Calculated properties

[DFT-r2SCAN] Y3Zn2Al9 (Immm): energy above hull (E_hull) = 39 meV/atom, cohesive energy E_c = 3.80 eV atom⁻¹, total DOS at the Fermi energy = 0.27 per eV per atom, γ_bare = 9.0 mJ/(mol K²), ρ_calc = 4.03 g cm⁻³
[DFT-r2SCAN] Sc3Ir4In (R-3m): energy above hull (E_hull) = 0.0 meV/atom, cohesive energy E_c = 6.30 eV atom⁻¹, total DOS at the Fermi energy = 0.03 per eV per atom, γ_bare = 0.64 mJ/(mol K²), ρ_calc = 12.79 g cm⁻³, E_form (SOC) = -0.908 eV atom⁻¹
[DFT-r2SCAN] Sc3As2S (Immm): C_V at 50 K = 25.2 J/(mol K), C_V at 100 K = 79.8 J/(mol K), C_V at 200 K = 125.4 J/(mol K), C_V at 298 K = 138.0 J/(mol K), C_V at 600 K = 146.4 J/(mol K), C_V at 1000 K = 148.8 J/(mol K)
[PBEsol+DMFT] CaCo2N2 (I4/mcm): Sommerfeld parameter γ = 3.060 mJ/(mol K²)
[r²SCAN, harmonic, at constant volume] ilmenite-type MgTiO3: C_v (r2SCAN, harmonic, T = 298 K) = 90.5 J/(mol K); vs measured: heat capacity 91.88 J/(mol K) (298 K)
[PBEsol+DMFT] TiGe (Pnma): Sommerfeld parameter γ = 1.204 mJ/(mol K²)
[DFT-r2SCAN] Mg2AgSn (P4/mmm): energy above hull (E_hull) = 71 meV/atom, cohesive energy E_c = 2.52 eV atom⁻¹, total DOS at the Fermi energy = 0.31 per eV per atom, γ_bare = 2.92 mJ/(mol K²), ρ_calc = 5.60 g cm⁻³, E_form (SOC) = -0.137 eV atom⁻¹
[DFT-r2SCAN] Hf2NiPt9 (P4/mmm): energy above hull (E_hull) = 9 meV/atom, cohesive energy E_c = 6.50 eV atom⁻¹, total DOS at the Fermi energy = 0.63 per eV per atom, γ_bare = 17.9 mJ/(mol K²), ρ_calc = 19.31 g cm⁻³, E_form (SOC) = -0.772 eV atom⁻¹